Within r2SCAN, hexagonal Sc3Mg3Pd2Au (#189) is found to have a PDOS(EF) of scandium 3d orbitals per eV per atom of Sc of 1.46, a PDOS(EF) of palladium 4d orbitals per eV per atom of Pd of 0.13 and a PDOS(EF) of gold 5d orbitals per eV per atom of Au of 0.068.
Within r2SCAN, BaRhAl (Pnma) is found to have a PDOS(EF) of barium 5d orbitals per eV per atom of Ba of 0.64, a PDOS(EF) of rhodium 4d orbitals per eV per atom of Rh of 0.37 and a PDOS(EF) of aluminum 3p orbitals per eV per atom of Al of 0.50.
Within r2SCAN, hexagonal YMg6Zr (#187) is found to have a PDOS(EF) of yttrium 4d orbitals per eV per atom of Y of 1.58 and a PDOS(EF) of zirconium 4d orbitals per eV per atom of Zr of 1.32.
Ti2VRh9 (P4/mmm) was studied in r2SCAN, where its PDOS(EF) of titanium 3d orbitals per eV per atom of Ti equals 0.44, its PDOS(EF) of vanadium 3d orbitals per eV per atom of V equals 0.64 and its PDOS(EF) of rhodium 4d orbitals per eV per atom of Rh equals 0.56.
Ca3Ag2Al (P4/mmm) was studied in r2SCAN, where its PDOS(EF) of calcium 3d orbitals per eV per atom of Ca equals 0.59, its PDOS(EF) of silver 4d orbitals per eV per atom of Ag equals 0.029 and its PDOS(EF) of aluminum 3p orbitals per eV per atom of Al equals 0.66.
MgNbRhZn (F-43m) was studied in r2SCAN, where its PDOS(EF) of niobium 4d orbitals per eV per atom of Nb equals 0.27, its PDOS(EF) of rhodium 4d orbitals per eV per atom of Rh equals 0.13 and its PDOS(EF) of zinc 3d orbitals per eV per atom of Zn equals 0.004.
tetragonal MgMnPdPt (#119) was studied in r2SCAN, where its PDOS(EF) of manganese 3d orbitals per eV per atom of Mn equals 0.14, its PDOS(EF) of palladium 4d orbitals per eV per atom of Pd equals 0.094 and its PDOS(EF) of platinum 5d orbitals per eV per atom of Pt equals 0.084.
monoclinic La3Au2O (#15) was studied in r2SCAN, where its PDOS(EF) of lanthanum 5d orbitals per eV per atom of La equals 0.92, its PDOS(EF) of lanthanum 4f orbitals per eV per atom of La equals 0.12, its PDOS(EF) of gold 5d orbitals per eV per atom of Au equals 0.059 and its PDOS(EF) of oxygen 2p orbitals per eV per atom of O equals 0.062.
rhombohedral Cs3Co2Cl8 (#166) was studied in r2SCAN+U+rVV10, where its PDOS(EF) of cobalt 3d orbitals per eV per atom of Co equals 2.46 and its PDOS(EF) of chlorine 3p orbitals per eV per atom of Cl equals 0.41.
orthorhombic La4CBiTe (#63) was studied in r2SCAN+rVV10, where its PDOS(EF) of lanthanum 5d orbitals per eV per atom of La equals 0.80, its PDOS(EF) of lanthanum 4f orbitals per eV per atom of La equals 0.090, its PDOS(EF) of carbon 2p orbitals per eV per atom of C equals 0.15, its PDOS(EF) of bismuth 6s orbitals per eV per atom of Bi equals 0.006, its PDOS(EF) of bismuth 6p orbitals per eV per atom of Bi equals 0.096 and its PDOS(EF) of tellurium 5s orbitals per eV per atom of Te equals 0.005.
Within r2SCAN, rhombohedral La2MnPt6B (#166) is found to have a PDOS(EF) of lanthanum 5d orbitals per eV per atom of La of 0.42, a PDOS(EF) of lanthanum 4f orbitals per eV per atom of La of 0.045, a PDOS(EF) of manganese 3d orbitals per eV per atom of Mn of 0.27, a PDOS(EF) of platinum 5d orbitals per eV per atom of Pt of 0.14 and a PDOS(EF) of boron 2p orbitals per eV per atom of B of 0.34.
Within r2SCAN, tetragonal LaRuPtGa2 (#129) is found to have a PDOS(EF) of lanthanum 5d orbitals per eV per atom of La of 0.56, a PDOS(EF) of lanthanum 4f orbitals per eV per atom of La of 0.098, a PDOS(EF) of ruthenium 4d orbitals per eV per atom of Ru of 0.82, a PDOS(EF) of platinum 5d orbitals per eV per atom of Pt of 0.30, a PDOS(EF) of gallium 4s orbitals per eV per atom of Ga of 0.060 and a PDOS(EF) of gallium 4p orbitals per eV per atom of Ga of 0.55.
Within r2SCAN, tetragonal Nb5Ge3 is found to have a PDOS(EF) of niobium 4d orbitals per eV per atom of Nb of 0.60, a PDOS(EF) of germanium 4s orbitals per eV per atom of Ge of 0.012 and a PDOS(EF) of germanium 4p orbitals per eV per atom of Ge of 0.11.
tetragonal Sc5Bi4 (#87) was studied in r2SCAN+rVV10, where its PDOS(EF) of scandium 3d orbitals per eV per atom of Sc equals 0.78, its PDOS(EF) of bismuth 6s orbitals per eV per atom of Bi equals 0.003 and its PDOS(EF) of bismuth 6p orbitals per eV per atom of Bi equals 0.059.
tetragonal ScNiPt4Ga2 (#123) was studied in r2SCAN, where its PDOS(EF) of scandium 3d orbitals per eV per atom of Sc equals 0.23, its PDOS(EF) of nickel 3d orbitals per eV per atom of Ni equals 0.92, its PDOS(EF) of platinum 5d orbitals per eV per atom of Pt equals 0.19, its PDOS(EF) of gallium 4s orbitals per eV per atom of Ga equals 0.053 and its PDOS(EF) of gallium 4p orbitals per eV per atom of Ga equals 0.25.
Within r2SCAN, trigonal La2Pd6Si (#164) is found to have a PDOS(EF) of lanthanum 5d orbitals per eV per atom of La of 0.50, a PDOS(EF) of lanthanum 4f orbitals per eV per atom of La of 0.072, a PDOS(EF) of palladium 4d orbitals per eV per atom of Pd of 0.30 and a PDOS(EF) of silicon 3p orbitals per eV per atom of Si of 1.17.